{"formula": "Na2ZnSiSe4", "sg": "I-4", "case": "6 GPa", "xc": "AM05", "m_e* [m₀]": 0.21}
{"formula": "Na2TlIn3I6", "sg": "C2/m", "xc": "r²SCAN+rVV10", "5p-projected electron count per I site in the occupied bands": 5.4, "centre of gravity of the occupied I 5p states with respect to the top of the valence band [eV]": -2.40}
{"formula": "Ca2CdSb2", "sg": "Cmc21", "case": "(100) surface, 9.2 Å film", "xc": "LDA", "conduction band minimum below the vacuum level [eV]": 3.63}
{"formula": "silver metaborate (AgBO2)", "sg": "Cc", "xc": "r2SCAN", "C46 [GPa]": -6.7}
{"formula": "alumina (Al2O3)", "sg": "P-1", "lab value": "Al2O3 (α-corundum, R-3c): formation enthalpy = -1675.3 kJ/mol, or -3.4727 eV/atom (298 K)", "xc": "r2SCAN", "formation energy [eV atom⁻¹]": -3.25}
{"formula": "ferroelectric RbH2PO4", "sg": "Fdd2", "xc": "r2SCAN", "C44 [GPa]": 10.0, "C55 [GPa]": 10.7, "C66 [GPa]": 42.2}
{"formula": "ZrTaW4", "sg": "P63mc", "xc": "r²SCAN-L", "formation energy [eV atom⁻¹]": -0.02}
{"formula": "Cs2PaI5Cl", "sg": "I4mm", "xc": "r²SCAN+rVV10 shifted to the HSE06 gap", "threshold energy for direct absorption of 1 per micrometer [eV]": 4.23, "calculated blueshift of the absorption onset from the bandgap [eV]": 0.98, "threshold energy for direct absorption of 10 per micrometer [eV]": 5.25, "coefficient of direct absorption for 589 nm light [per μm]": 0.00, "ideal PCE at 0.5 μm absorber thickness (direct transitions only) [%]": 0.1}
{"formula": "Au4In2AlSn3", "sg": "P3m1", "xc": "r2SCAN", "ε_2 at 3 eV excluding the intraband (Drude) term": 10, "ε_2 at 5 eV excluding the intraband (Drude) term": 4.2}
{"formula": "Mg6ZnVO8", "sg": "P4/mmm", "xc": "r²SCAN+U", "u_rms,∥c(O, 298 K) [Å]": 0.065, "root mean square atomic displacement (O, ⊥ c, 298 K) [Å]": 0.065}
{"formula": "K2CaCu6O2(AsO4)4", "sg": "C2", "xc": "r2SCAN", "atomic volume [Å^3/atom]": 13.6}
{"formula": "NaAg3ZrSe4", "sg": "P-43m", "xc": "LDA", "atomic volume [Å^3/atom]": 25.9}
{"formula": "MnRu2", "sg": "Cmcm", "xc": "r2SCAN", "average spin moment per Mn atom including induced moments [μ_B]": 2.55}
{"formula": "delafossite YCuO2", "sg": "R-3m", "case": "Dy on Y's site, in the growth that favours it most", "xc": "r²SCAN with HSE06 band edges", "charge-state 0 formation energy (E_F at the VB maximum) [eV]": 0.09, "charge-state -1 formation energy (E_F at the VB maximum) [eV]": 3.65, "charge-state -2 formation energy (E_F at the VB maximum) [eV]": 6.76}
{"formula": "HfRh2Ga", "sg": "Immm", "xc": "PBEsol+DMFT", "largest long-lived d-shell local moment in the paramagnetic state [μ_B]": 0.020, "largest instantaneous d-electron local moment [μ_B]": 1.204, "quasiparticle mass renormalisation": 1.056}
{"formula": "Zn2Ta2O7", "sg": "C2/c", "xc": "HSE06", "high-frequency dielectric constant": 3.56, "refraction index": 1.89, "birefringence δ": 0.047, "sub-gap reflectivity R": 0.095, "electronic polarisability [Å³ per formula unit]": 16.3}
{"formula": "Ta6W5Ge", "sg": "Immm", "xc": "r2SCAN", "ε_2 at 0.5 eV excluding the intraband (Drude) term": 62, "ε_2 at 0.75 eV excluding the intraband (Drude) term": 48, "ε_2 at 1 eV excluding the intraband (Drude) term": 36, "ε_2 at 1.25 eV excluding the intraband (Drude) term": 37, "ε_2 at 1.5 eV excluding the intraband (Drude) term": 35, "ε_2 at 2 eV excluding the intraband (Drude) term": 29}
{"formula": "wurtzite silicon carbide", "case": "(10-10) face", "lab value": "SiC (hexagonal, P63mc): mean surface energy = 3 J/m²", "xc": "r²SCAN+rVV10", "surface formation energy [J m-2]": 2.83}
{"formula": "hafnium tetraiodide (HfI4)", "sg": "C2/c", "case": "Se substituting for I, 8f (0.06, 0.12, 0.62), growth conditions giving the lowest defect formation energy", "xc": "r²SCAN+rVV10 with HSE06 band edges", "defect formation energy E^f for a mid-gap Fermi level [eV]": 1.23}
{"formula": "Ge5Si11", "sg": "Cm", "case": "(001) face, terminated by a half-occupied layer of Ge, with Si beneath, from the bulk band edges", "xc": "HSE06", "conduction band minimum below the vacuum level [eV]": 4.00}
{"formula": "Li6TeS2", "sg": "I4/mmm", "xc": "r2SCAN", "energy above hull (E_hull) [meV/atom]": 38, "cohesive energy of the solid [eV atom⁻¹]": 3.33, "volumetric mass density [g/cc]": 2.43, "formation enthalpy with spin-orbit coupling [eV atom⁻¹]": -1.365}
{"formula": "C7H6CdN4S2", "sg": "P2_1/c", "xc": "r²SCAN+rVV10", "compression modulus [GPa]": 17}
{"formula": "Ba2SF2", "sg": "P-3m1", "xc": "vdW-DF-C09", "atomic volume [Å^3/atom]": 24.3}
{"formula": "BaZnOTe", "sg": "Cmcm", "xc": "r²SCAN+rVV10 shifted to the HSE06 gap", "index of refraction for a-polarized light (589 nm)": 2.72, "refractive index n_b at 589 nm": 2.54, "refractive index along the c axis at 589 nm": 2.43}
{"formula": "C10H26IKN2O6", "sg": "P-1", "xc": "r²SCAN+rVV10", "energy separation between the two highest valence bands [eV]": 0.00}
{"formula": "HfVRh4Zn2", "sg": "P4/mmm", "xc": "r2SCAN", "modulus of the vanadium nuclear quadrupole coupling e²Qq/h [MHz]": 0.517, "position of the highest-frequency peak in the vanadium NQR spectrum [MHz]": 0.111, "electric field gradient (EFG) V_zz at rhodium nuclei [×10²¹ V/m²]": 0.44, "quadrupole asymmetry parameter for rhodium": 0.85}
{"formula": "Sc2HfZr", "sg": "Pmm2", "xc": "r2SCAN", "unscreened Drude plasma energy [eV]": 3.06, "minimum unscreened plasma energy over polarizations [eV]": 2.62, "lowest-energy plasmon [eV]": 14.84, "plasmonic FOM (−Re ε/Im ε) at 633 nm": 0.38, "α_s (opaque sample) [%]": 39, "T_vis of a 10 nm film [%]": 32}
{"formula": "sulvanite-type copper tantalum selenide", "xc": "DD-r²SCANH with spin-orbit coupling", "offset of the lowest direct gap above the band gap computed with DD-r²SCANH [eV]": 0.54}
{"formula": "V2CrNi9", "sg": "P4/mmm", "xc": "r2SCAN", "density of electronic states at ε_F [per eV per atom]": 0.49}
{"formula": "B1 scandium monosulfide", "case": "B substituting for S, 1/16 substitution", "xc": "r2SCAN", "remark": "doubtful", "ΔE_sub [eV]": 2.16}
{"formula": "CsRbPdF4", "sg": "Pmmm", "xc": "N12", "atomic volume [Å^3/atom]": 22.9}
{"formula": "LaPdAuSi2", "sg": "I-4m2", "xc": "r2SCAN", "R(450 nm) [%]": 47, "R(550 nm) [%]": 46, "R(633 nm) [%]": 48, "R(650 nm) [%]": 48}